## Li₄BiNiO₆ [C2]
hybrid DFT (HSE06) results
sizes of the largest moments within atomic spheres (Ni): 0.88 μB

## Tl2Pu3TeO12 [P-1]
r²SCAN+U results
magnetisation: 0.27 T

## beta-SrCN₂, Nd_Sr, in the growth that favours it most
r²SCAN with HSE06 band edges results
remark: further charges may be stable
formation energy with Fermi level at valence band top (charge +1): -2.37 eV
formation energy with Fermi level at valence band top (charge -1): 5.55 eV

## BeCdSe₂ (110) surface [I4̄2d], 8.0 Å film
hybrid DFT (HSE06) results
calculated smallest direct gap: 3.165 eV